Calculated properties

Sc3Ru3Ge2B [P-62m, no. 189] was studied in r2SCAN, where its bulk modulus equals 164 GPa.

Bi4O4Se3 [Amm2, no. 38] was studied in r2SCAN (remark: has imaginary modes), where its most imaginary phonon frequency equals -24 cm-1, its highest phonon frequency equals 493 cm-1 and its highest longitudinal phonon frequency at gamma equals 469 cm-1.

copper zinc silicon sulfide [Pc, no. 7] was studied in r2SCAN, where its elastic constant (C44) equals 36.7 GPa, its elastic constant (C55) equals 34.1 GPa, its elastic constant (C66) equals 32.3 GPa, its elastic constant (C15) equals 0.1 GPa, its elastic constant (C25) equals 0.2 GPa and its elastic constant (C35) equals -0.2 GPa.

Ti2W4CN5 [P3m1, no. 156] was studied in HSE06, where its calculated band gap equals 0.00 eV.

chalcopyrite CuBS2 was studied in r2SCAN (remark: signs depend on the cell's orientation), where its piezoelectric stress coefficient (e14) equals -0.04 C/m² and its piezoelectric stress coefficient (e36) equals -0.19 C/m².

Within PBEsol, SrZnGe2O6 [R-3, no. 148] (remark: without LO-TO splitting) is found to have a top optical phonon of 635 cm⁻¹.

calcium thioaluminate [Cccm, no. 66] was studied in r2SCAN, where its highest phonon frequency equals 532 cm-1, its mean phonon frequency equals 257 cm-1, its Debye temperature of the mean phonon frequency equals 494 K, its widest phonon gap equals 17 cm-1, its zero point energy equals 47.9 meV/atom and its isochoric specific heat at 298 K equals 0.676 J/(g K).

MnFeNb4O12 [P21] was studied in r2SCAN+U, where its elastic constant (C46) equals -7.2 GPa.

TlHPO3 [P21/c, no. 14] was studied in r2SCAN shifted to the HSE06 gap, where its refractive index at 589 nm (at 45° from c) equals 1.85, its refractive index at 589 nm (along b) equals 1.85 and its refractive index at 589 nm (at 40° from a) equals 1.86.

Ba3PuO6 [P21/c, no. 14] was studied in r2SCAN, where its electron density of states mass equals 22 m_e, its effective density of conduction states at 300 K equals 2.6e+21 per cm³, its distance to the next conduction band of its spin equals 0.00 eV, its hole mass equals 14 m_e, its hole density of states mass equals 8.9 m_e and its effective density of valence states at 300 K equals 6.7e+20 per cm³.

Sb on Te's site in K2TeI6 [P21/c] (in equilibrium with the phases into which the crystal would decompose) was studied in r2SCAN+rVV10 with HSE06 band edges, where its formation energy with Fermi level at valence band top (charge -1) equals 1.40 eV.

The H interstitial (H_{i}) in Cu2ZrTe3 [C2/m, no. 12] was studied in HSE06, where its transition level above valence band (0/-1) equals 0.02 eV and its transition level below conduction band (0/-1) equals 0.28 eV.

Within r2SCAN, hafnium monosulfide [I41md, no. 109] (remark: may be too low, without LO-TO splitting) is found to have a highest phonon frequency of 367 cm-1.

Zr8O15 [P1, no. 1] was studied in r2SCAN, where its shear modulus equals 83 GPa and its Young's modulus equals 207 GPa.

Within PBEsol on HSE06 bands, holes in 3R-WS2 [R3m] (remark: The mobility isn't shown to be converged with the carriers' mesh of wavevectors) is found to have a drift mobility at 300 K (a) of 660 cm²/(V s) and a drift mobility at 300 K (c) of 330 cm²/(V s).

Within HSE06, NaAg2AlF8 [C2/m, no. 12] is found to have a sizes of the largest moments within atomic spheres (Ag) of 0.61 μB and a sizes of the largest moments within atomic spheres (F) of 0.14 μB.